r2SCAN gives RhFeNi2O6 (R3) (R3 order with 75% unlike pairs) (remark: doubtful: two programs disagree under PBEsol) a magnetic moment per atom of 0.70 Bohr magnetons per atom.